r2SCAN+rVV10 gives K₂Ag₂SnSe₄ (C222) a cell volume (18 atoms) of 520.7 Å³.

r2SCAN+rVV10 gives Ge₃TeSe₂ (P3m1) a cell volume of 145.6 Å³ and a number of atoms in the cell of 6.

r2SCAN+rVV10 gives lithium zinc iodide (Li₂ZnI₄) (Fd-3m) a unit-cell volume (Z = 8) of 1697 Å³.

r2SCAN+U gives SrMgNiF₆ (P-31c) a cell volume of 247.7 Å³ and a number of formula units Z of 2.

PET-OMAD-S (machine-learned potential) predicts that wurtzite MgO (P63mc) has a cell volume V (4 atoms) of 47.59 Å³ and a volume per atom of 11.90 Å³.

DFT-HSE06 predicts that Na₂CdSTe (P3m1) has a unit cell volume (Z = 1) of 132.9 Å³.

PBE+D3 gives Cd2STe (P3m1) a volume of the unit cell of 121.0 Å³, a number of formula units Z of 1 and a volume per atom of 30.24 Å³.

DFT-PBEsol gives Mg₂ScCu₃ (P4/mmm) a cell volume of 93.83 Å³ and a number of atoms in the cell of 6.

DFT-r2SCAN predicts that MnCoPt₂ (P4/mmm) has a unit cell volume of 56.36 Å³, a number of atoms in the cell of 4 and a volume per atom of 14.09 Å³.

vdW-DF2 predicts that BaPbCoGe₂ (I4mm) has a conventional cell volume of 258.4 Å³ and a number of formula units Z of 2.

rVV10+U predicts that Pb2ZnO2BrCl (Cm) has a volume of the conventional unit cell of 300.8 Å³, a number of atoms in the cell of 14 and a volume per atom of 21.49 Å³.

DFT-r2SCAN gives Ti₂NiRh₅ (Pbam) a unit cell volume of 216.8 Å³ and a number of formula units Z of 2.

rev-vdW-DF2 predicts that rhombohedral CsGeBr3 (R3m) has a unit cell volume (hexagonal axes, Z = 3) of 522.8 Å³.

DFT-HSE06 predicts that Mg₂Sc₃SbS₈ (R-3m) has a cell volume V (hexagonal axes, 42 atoms) of 935.3 Å³.

HISS gives Ga2AsN (Cm) a volume of the conventional unit cell (Z = 6) of 381.4 Å³ and a volume per atom of 15.89 Å³.

DFT-r2SCAN gives Eu₂BeH₆ (C2) a cell volume (18 atoms) of 225.0 Å³.

DFT-PBE predicts that Al₃Ga₂P₄As (R3m) has a volume of the unit cell (hexagonal axes) of 641.4 Å³, a number of formula units Z of 3 and a volume per atom of 21.38 Å³.

DFT-HSE06 predicts that ScAgPtZn (F-43m) has a unit cell volume of 268.4 Å³, a number of atoms in the cell of 16 and a volume per atom of 16.78 Å³.

PBEsol, at 300 K with vibrations, on the crystal relaxed again in that predicts that α-germanium telluride (R3m) has a cell volume (hexagonal axes) of 158.9 Å³ and a number of atoms in the cell of 6.

DFT-PBE gives zinc-blende aluminum phosphide (F-43m) a unit cell volume of 167.1 Å³ and a number of formula units Z of 4.

SevenNet-0 (machine-learned potential) predicts that Cs₂KCdF₆ (C2/m) has a cell volume V (20 atoms) of 433.9 Å³.

MACE-MPA-0 (machine-learned potential) gives TiGeAs (P4/nmm) a cell volume of 99.58 Å³ and a number of formula units Z of 2.

DFT-r2SCAN gives Co₂Pd₄Ni₅ (C2/m) a unit cell volume (Z = 2) of 271.1 Å³.

PET-MAD-S 1.6+D3(BJ) (machine-learned potential) predicts that 24R-silicon carbide has a unit cell volume (hexagonal axes) of 491.5 Å³ and a number of atoms in the cell of 48.

DFT-r2SCAN gives Mg₃ZnO₄ (Pm-3m) a cell volume of 75.09 Å³, a number of formula units Z of 1 and a volume per atom of 9.387 Å³.

HISS predicts that Ti₃HfC₃ (Cmcm) has a conventional cell volume of 332.4 Å³ and a number of formula units Z of 4.

r2SCAN+D3(BJ) predicts that In3O2 (R-3m) has a unit cell volume (hexagonal axes) of 271.4 Å³ and a number of atoms in the cell of 15.

DFT-r2SCAN gives ScNbN₂ (P6₃/mmc) a unit cell volume of 86.40 Å³ and a number of atoms in the cell of 8.

DFT-r2SCAN gives Hf₂Pd₂AlBi (I-42d) a unit-cell volume of 502.1 Å³ and a number of formula units Z of 4.

PET-OMat-S (machine-learned potential) predicts that ZrNbMo₂N₄ (Pmm2) has a unit cell volume of 85.47 Å³ and a number of formula units Z of 1.

DFT-HSE06 gives hafnium diantimonide (HfSb₂) (I4/mmm) a unit cell volume of 135.0 Å³, a number of atoms in the cell of 6 and a volume per atom of 22.50 Å³.

DFT-PBEsol gives TiSi₂O₆ (C2) a volume of the unit cell (Z = 2) of 265.5 Å³ and a volume per atom of 14.75 Å³.